Calculated properties

Crystal  Space group  Theory  Result
rhombohedral Li6TiI8  R-3m  r2SCAN+U+rVV10  3d orbital population per Ti atom (occupied states) 2.7; centroid of the occupied Ti 3d PDOS (E_VBM = 0) -0.85 eV; 5p orbital population per I atom (occupied states) 5.6; centroid of the occupied I 5p PDOS (E_VBM = 0) -2.70 eV
tetragonal Ca2Ir4GaGe3  P-4m2  DFT (r2SCAN)  4s orbital population per Ge atom (occupied states) 1.4; occupied Ge 4s band centre relative to EF -9.63 eV; 4p orbital population per Ge atom (occupied states) 2.9; occupied Ge 4p band centre relative to EF -4.19 eV
tetragonal TiMnCo2Ir2Ga2  P-4m2  DFT (r2SCAN)  5d orbital population per Ir atom (occupied states) 8.1; occupied Ir 5d band centre relative to EF -3.33 eV; 4s orbital population per Ga atom (occupied states) 1.2; occupied Ga 4s band centre relative to EF -7.78 eV; 4p orbital population per Ga atom (occupied states) 2.6; occupied Ga 4p band centre relative to EF -4.08 eV
tetragonal Sr2ZnBi5  I4mm  r2SCAN+rVV10  3d orbital population per Zn atom (occupied states) 10; occupied Zn 3d band centre relative to EF -7.45 eV; 6s orbital population per Bi atom (occupied states) 1.9; occupied Bi 6s band centre relative to EF -10.88 eV; 6p orbital population per Bi atom (occupied states) 3.6; occupied Bi 6p band centre relative to EF -2.50 eV
Co2Ni5Cu2  C2/m  DFT (r2SCAN)  3d orbital population per Co atom (occupied states) 7.7; occupied Co 3d band centre relative to EF -3.01 eV; 3d orbital population per Ni atom (occupied states) 8.8; occupied Ni 3d band centre relative to EF -2.17 eV; 3d orbital population per Cu atom (occupied states) 9.7; occupied Cu 3d band centre relative to EF -3.10 eV
cubic Y4InGa12  Im-3m  DFT (r2SCAN)  4d orbital population per Y atom (occupied states) 2.2; occupied Y 4d band centre relative to EF -2.68 eV; 5s orbital population per In atom (occupied states) 0.9; occupied In 5s band centre relative to EF -6.54 eV; 5p orbital population per In atom (occupied states) 2.0; occupied In 5p band centre relative to EF -4.00 eV
rhombohedral Sc2Zr2Rh3  R-3m  DFT (r2SCAN)  3d orbital population per Sc atom (occupied states) 1.7; occupied Sc 3d band centre relative to EF -1.98 eV; 4d orbital population per Zr atom (occupied states) 2.9; occupied Zr 4d band centre relative to EF -2.81 eV; 4d orbital population per Rh atom (occupied states) 8.3; occupied Rh 4d band centre relative to EF -3.16 eV
C16H32N4O8S2  P-1  r2SCAN+rVV10  2p orbital population per C atom (occupied states) 2.9; centroid of the occupied C 2p PDOS (E_VBM = 0) -4.57 eV; 1s orbital population per H atom (occupied states) 0.6; centroid of the occupied H 1s PDOS (E_VBM = 0) -5.56 eV; 2p orbital population per O atom (occupied states) 4.9; centroid of the occupied O 2p PDOS (E_VBM = 0) -3.03 eV